Compound  Space group  System  Functional  Result
NiRh$_{2}$Zn  #119  -  r2SCAN  colour CIELAB (L*) 87; colour CIELAB (a*) -1; colour CIELAB (b*) 1; colour CIELAB (C*) 2
Ti$_{2}$VGa  #225  double counting: fixed, bands: pbesol, kelvin: 600  PBEsol+DMFT at 600 K with a fixed double counting, paramagnetic  paramagnet's gap by DMFT 0.0 eV; mass enhancement by DMFT 1.59; electronic heat capacity coefficient γ by DMFT, per formula unit 25.2 mJ/(mol K²); paramagnet's largest lasting local moment along one axis by DMFT 0.91 μB; largest instantaneous local moment along one axis by DMFT 1.97 μB